HSE06 predicts that LiCu3HfTe4 (space group P-43m) has a computed lowest direct bandgap of 2.62 eV.